Simulation summary

Crystal, Symmetry, System, Method, Remark, Result
Ag2HgSiS2Se2, Fmm2, -, PET-OMat-S (machine-learned potential), -, Voigt–Reuss–Hill shear modulus 15.63 GPa; E_VRH 42.23 GPa; polycrystalline Poisson's ratio ν (Hill average) 0.351; longitudinal wave velocity of the polycrystalline aggregate 3.501 km/s; transverse sound velocity vt of the polycrystalline aggregate 1.676 km/s; Debye temperature from elastic constants 192.2 K
HgSbI, C2/m, -, r2SCAN+rVV10, -, average net Bader charge per Hg atom 0.15 e; average net Bader charge per Sb atom 0.20 e; average net Bader charge per I atom -0.35 e
CaYCuSe3, P21/m, -, r²SCAN, -, energy offset between the first and second valence bands 0.26 eV
Ag2Te, P212121, -, Hartree-Fock, -, computed direct band gap 6.107 eV
GaScSr2S5, Cmc2_1, -, r²SCAN, -, modulus of rigidity 29.8 GPa; E-modulus 75.0 GPa; Poisson's ratio σ 0.26; density ρ 3.62 g/cm³; bulk modulus B 51.0 GPa; elastic anisotropy index Aᵁ 0.68
Pnnm CaBr2(110) on P212121 GeF2(011), -, -, r2SCAN+rVV10 with HSE06 band edges, -, valence-band offset (CaBr2 minus GeF2) -0.237 eV; conduction-band offset (CaBr2 minus GeF2) 0.506 eV
NiNbGe, Pnma, (001) in-plane biaxial strain of -1%, r²SCAN, -, "average DOS within approximately ±0.4 eV of the Fermi level 0.589 states/eV per atom; strain energy 3.173 meV per atom; average in-plane normal stress (+ tensile, − compressive) -3.456 GPa"
ordered Mg0.75Hg0.25S, P-43m, "substitutional Al on the Mg site, in the growth limit that most favours this defect", r2SCAN with HSE06 band edges, -, formation energy for EF in the middle of the band gap -0.31 eV
ordered Sc0.125In0.75Ga0.125N, Pm, "neutral N self-interstitial, 32-atom simulation cell, with respect to the elemental phases", r2SCAN+D3(BJ), doubtful: it includes the strain energy of another functional's geometry, E_form 1.76 eV
Hf2ScSi2(100) surface, P4/mbm, 10.5 Å thick, r²SCAN, -, γ_surf 2.18 J/m^2
Al2S2Se, Cc, -, PET-OMat-S (machine-learned potential), -, lowest zone-centre optic mode frequency (negative when imaginary) 70.68 1/cm
CsBeScTe3, Cmcm, -, r2SCAN+rVV10, -, formation energy from the elements -1.16 eV atom⁻¹
ordered KI0.25Br0.75, Cmmm, -, r2SCAN+rVV10, -, per-atom electron population of the occupied K(3p) states 6.0; centre of gravity of the occupied K 3p states with respect to the top of the valence band -11.99 eV; per-atom electron population of the occupied I(5p) states 5.7; centre of gravity of the occupied I 5p states with respect to the top of the valence band -0.47 eV; per-atom electron population of the occupied Br(4p) states 5.8; centre of gravity of the occupied Br 4p states with respect to the top of the valence band -0.99 eV
BaSiP2O8, C2/m, T = 600 K, r²SCAN, -, median heat-carrier speed in the least thermally conductive direction 2.4 km/s; τ_median of heat carriers along the axis of smallest κ 4.4 ps
Cd2CsF6, P-31m, -, r²SCAN, -, unscreened Drude plasma frequency ħω_p 0.31 eV; minimum unscreened plasma energy over polarizations 0.09 eV; lowest plasmon energy 0.73 eV; above-plasmon transparency window width 0.24 eV; Q_LSP (−ε′/ε″) at 633 nm 0.11; absorptance averaged over the solar spectrum in the opaque limit 81 %
GaHf6Sb2, P-62m, -, r2SCAN-L, doubtful: it includes the strain energy of another functional's geometry, formation energy from the elements -0.49 eV atom⁻¹